Calculations on Y2N (R-3m, no. 166) with DFT-r2SCAN yield an E_form of -1.23 eV per atom.
Calculations on HfTaC2 (P4/nmm, no. 129) (2 + 2 superlattice) with DFT-PBEsol yield an E_form of -0.86 eV per atom.
Calculations on La2NBrCl2 (C2/c) with DFT-r2SCAN yield an E_form of -2.42 eV per atom.
Calculations on MgZn2Se2Te (P3m1) with PET-OMAD-S (machine-learned potential) yield an E_form of -0.73 eV per atom.
Calculations on alpha-MnO(OH) with r2SCAN+U yield an E_form of -1.69 eV per atom. Measurements on MnO(OH) (monoclinic, P21/c) find a formation enthalpy of -577 kJ/mol (298 K).
Calculations on CsTlO2 (C2/c, no. 15) with DFT-r2SCAN yield an E_form of -1.03 eV per atom.
With DFT-r2SCAN, we obtain for LiCa2FeN2 (P42/mcm, no. 132) an E_form of -0.72 eV per atom.
With r2SCAN+U, we obtain for Ba4MnNbO9 (P2) an E_form of -2.74 eV per atom.